{"compound": "Rb2WBr6", "space_group": "C2/m", "method": "r2SCAN+U+rVV10", "elastic constant (C46) [GPa]": 4.0}
{"compound": "Ti3GeO8", "space_group": "C222", "method": "r2SCAN", "elastic constant (C11) [GPa]": 321, "elastic constant (C12) [GPa]": 150, "elastic constant (C13) [GPa]": 185, "elastic constant (C22) [GPa]": 233, "elastic constant (C23) [GPa]": 150, "elastic constant (C33) [GPa]": 321}
{"compound": "AgIn(SeO4)2", "space_group": "C2/m", "method": "r2SCAN", "elastic constant (C44) [GPa]": 25.5, "elastic constant (C55) [GPa]": 16.5, "elastic constant (C66) [GPa]": 21.0, "elastic constant (C15) [GPa]": 15.7, "elastic constant (C25) [GPa]": 15.4, "elastic constant (C35) [GPa]": 13.5}
{"compound": "Zr4Sb3", "space_group": "I-43d", "method": "r2SCAN", "elastic constant (C11) [GPa]": 224, "elastic constant (C12) [GPa]": 54.4, "elastic constant (C44) [GPa]": 46.9}
{"compound": "Zn2NiIrO6", "space_group": "P21/c", "method": "r2SCAN+U", "elastic constant (C46) [GPa]": 4.0}
{"compound": "Ba3Sc2Ge4O14", "space_group": "C2", "method": "r2SCAN", "elastic constant (C11) [GPa]": 146, "elastic constant (C12) [GPa]": 70.8, "elastic constant (C13) [GPa]": 64.4, "elastic constant (C22) [GPa]": 155, "elastic constant (C23) [GPa]": 65.8, "elastic constant (C33) [GPa]": 157}
{"compound": "GdMnGe2O7", "space_group": "Cmme", "method": "r2SCAN+U", "elastic constant (C11) [GPa]": 188, "elastic constant (C12) [GPa]": 99.5, "elastic constant (C13) [GPa]": 101, "elastic constant (C22) [GPa]": 269, "elastic constant (C23) [GPa]": 130, "elastic constant (C33) [GPa]": 266}
{"compound": "tetragonal Ru2Si3", "space_group": "P-4c2", "method": "r2SCAN", "elastic constant (C11) [GPa]": 371, "elastic constant (C12) [GPa]": 149, "elastic constant (C13) [GPa]": 140, "elastic constant (C33) [GPa]": 352, "elastic constant (C44) [GPa]": 128, "elastic constant (C66) [GPa]": 120}